DFT results

[r2SCAN] γ-MnO2 in C2/m, Mn 2p core level, reference: ferromagnetic MnP, in space group 62: initial-state BE shift = 1.04 eV
[r2SCAN] scottyite (BaCu2Si2O7), Cu 2p level, reference: copper, in space group 225 (remark: Divalent Cu's line probably comes out about 2 eV too low, so even the shift's sign may be wrong): initial-state BE shift = -0.65 eV
[r2SCAN] Ba2LaNbO6 in C2/m, La 3d core level, reference: fcc lanthanum, in space group 225: initial-state BE shift = -4.25 eV, screening contribution to ΔEB = 4.19 eV